First-principles data

HSE06 predicts that CuCaSbTe3 (space group #11) has a calculated band gap of 1.20 eV.

r2SCAN predicts that AlTa3C2 (space group #194) has a bulk modulus of 238 GPa.

r2SCAN predicts that Ca3AgIn3Si2 (space group P-62m) has an elastic constant (C11) of 104 GPa, an elastic constant (C12) of 34.2 GPa, an elastic constant (C13) of 31.6 GPa, an elastic constant (C33) of 114 GPa and an elastic constant (C44) of 46.5 GPa.

r2SCAN + SOC predicts that FeMn4V5 (space group #123) has a magnetic anisotropy constant of 0.15 MJ/m³, a magnetic anisotropy energy of 0.012 meV per magnetic atom and a spin magnetisation of 0.14 T.

r2SCAN gives Sn3GaZn4Ba2 (space group #115) a permittivity at 633 nm (ε1) of 6.5 and a permittivity at 633 nm (ε2) of 21.

r2SCAN+rVV10 predicts that Bi2Ba4S (space group #139) has a field gradient Vzz (Bi) of -32.2 ×10²¹ V/m², a field gradient's asymmetry (Bi) of 0.00, a quadrupole coupling size (Bi) of 328 MHz, a highest NQR line (Bi) of 54.7 MHz, a field gradient Vzz (S) of 4.98 ×10²¹ V/m² and a field gradient's asymmetry (S) of 0.00.

HSE06 predicts that Ga3Cu3SiSe8 (space group #81) has a calculated least direct gap of 1.98 eV and a calculated band gap with spin-orbit coupling of 1.94 eV.

r2SCAN gives alpha-quartz germanium oxide a strongest infrared line of 841 cm-1, a strongest infrared line's intensity of 784 km/mol, a total infrared intensity of 1823 km/mol and a highest polar longitudinal frequency of 965 cm-1.